r2SCAN+U shifted to the HSE06 gap predicts that Mg2Cr3O8 (space group P6_3mc, hexagonal) has a calculated E_onset − Eg of 0.09 eV, a threshold energy for direct absorption of 10 per micrometer of 2.34 eV, an α_direct at λ = 589 nm of 0.00 per μm and an ideal solar cell efficiency for a 0.5 μm thick absorber with direct absorption only of 18.5 %.
r²SCAN predicts that CaYSi4 (space group I-4m2, tetragonal) has a mean Ca Bader volume of 13.6 Å3, a mean Y Bader volume of 16.4 Å3 and a mean Si Bader volume of 22.5 Å3.
r2SCAN+U predicts that In2CrVO6 (space group R3, rhombohedral) has a TC of 17 K, a magnetic transition temperature from mean-field theory (MFT) of 39 K, a Weiss temperature θW of 33 K, a bandwidth of the spin-wave dispersion of 20 meV, a spin stiffness D of 8.1 meV Å² and an exchange stiffness constant Aex of 0.14 pJ/m.
r²SCAN predicts that the (100) surface of Ge2C (space group I-4m2) (7.0 Å film) has an average nearest-neighbor distance of 2.031 Å, a distance between the top and bottom atomic planes of the slab of 5.832 Å and a shortest interatomic contact of 1.927 Å.
r²SCAN gives Ba2AuZnGe2 (space group P-6m2, hexagonal) an electric field gradient Vzz at Ba of -6.78 ×10²¹ V/m², a (Vxx − Vyy)/Vzz at the Ba site of 0.00, a magnitude of the Ba quadrupole coupling constant of 38.7 MHz, a highest pure quadrupole resonance frequency of barium of 19.4 MHz, an electric field gradient Vzz at Zn of 9.78 ×10²¹ V/m² and a (Vxx − Vyy)/Vzz at the Zn site of 0.00.
r2SCAN+rVV10 predicts that amorphous (SiO2)0.625(Al2O3)0.25(TiO2)0.125 (remark: a learned potential made the glass) has a mass density of 2.73 g/cm^3.
r²SCAN gives Gd(SeO3)Cl (space group Pnma, orthorhombic) (at T = 300 K) a median velocity of phonons carrying heat along the best-conducting direction of 2.2 km s⁻¹ and a median τ of heat-carrying phonons along the κ_max direction of 5.6 ps.
r2SCAN+rVV10 with HSE06 band edges gives substitutional Li on the Zn site in CdZnTe2 (space group Cm, monoclinic) (site at 0.49 0 0.49, multiplicity 2, Wyckoff letter a) an E(-/0) - E_VBM of 0.04 eV and an E_CBM - E(-/0) of 1.79 eV.
r²SCAN predicts that ScPd8In2 (space group C2/m, monoclinic) has an absorption cross section per unit volume of a small sphere in water from 400 to 700 nm of 16 μm²/μm³ and an absorption cross section per unit volume of a small sphere in water from 700 to 1350 nm of 5.2 μm²/μm³.
a calculation of effective masses (r2SCAN on HSE06's structure, without spin-orbit coupling) gives Mg3ZnS4 (space group Pmn2_1, orthorhombic) an energy separation between the CBM and the opposite-spin conduction band edge of 0.00 eV, a splitting between the lowest and next conduction bands at the conduction band minimum of 0.99 eV, a minimum splitting between the top two valence bands near the VBM of 0.00 eV, a minimum eigenvalue of the hole effective-mass tensor of 0.66 mₑ, a highest hole effective mass in any crystal direction of 2.65 mₑ and a depth of the highest opposite-spin valence state below the valence band maximum of 0.00 eV.
r²SCAN predicts that BaSrAg2Se2F2 (space group P4mm) has an Ag-projected mean phonon frequency of 69 cm-1, a Ba-projected mean phonon frequency of 101 cm-1, a Sr-projected mean phonon frequency of 118 cm-1, a Se-projected mean phonon frequency of 124 cm-1 and a F-projected mean phonon frequency of 234 cm-1.
r2SCAN with spin–orbit coupling predicts that electrons in CaCu4P2 (space group P42/mnm) (remark: The undoped crystal's own electrons and holes change the coefficient by 10 μV/K or more up to 10²¹ per cm³ at 300 K, up to 10²¹ at 600 K and up to 10²¹ at 900 K, and the second set's often at heavier doping and lower temperature too. Those values hang on the overlap, and on giving electrons and holes the same relaxation time. r2SCAN can close a real gap) has a peak τ-scaled power factor σS²/τ at room temperature of 0.40 ×10¹⁰ W/(m K² s), a peak τ-scaled power factor σS²/τ at 600 K of 2.4 ×10¹⁰ W/(m K² s) and a peak τ-scaled power factor σS²/τ at 900 K of 7.4 ×10¹⁰ W/(m K² s).
HSE06 gives substitutional Ge on the Y site neighboring substitutional N on the O site in C-type Y2O3 a total spin moment for q = +4 of 0 μ_B, a total spin moment for q = +3 of 1 μ_B, a total spin moment for q = +1 of 1 μ_B, a total spin moment for q = 0 of 0 μ_B and a total spin moment for q = -2 of 0 μ_B.
HISS predicts that La3NbO7 (space group Pnma, orthorhombic) (ε_biax = +1.2% in the (100) plane) (remark: doubtful) has an electron effective mass of 1.61 mₑ.
HSE06 with spin–orbit coupling gives electrons in 2H-LiNbS2 (space group P63/mmc) a thermopower S with 1e+18 carriers/cm³ at 900 K of -709 μV/K, a thermopower S with 1e+19 carriers/cm³ at 900 K of -531 μV/K, a thermopower S with 1e+20 carriers/cm³ at 900 K of -335 μV/K and a thermopower S with 1e+21 carriers/cm³ at 900 K of -156 μV/K.
r²SCAN predicts that CuAgCdGeSe2Te2 (space group P1, triclinic) (+2% axial strain along [010] at fixed cross-section) has a strain-induced change in total energy of 2.134 meV/atom and a uniaxial stress (tension positive) of 1.329 GPa.